## NaScAt4 (P2/m, No. 10)
r2SCAN+rVV10 shifted to the HSE06 gap results
principal refractive index at 589 nm (axis inclined 40° to c): 2.39
589 nm refractive index along an indicatrix axis inclined at 42° to a: 2.54
index of refraction along b at a wavelength of 589 nm: 2.68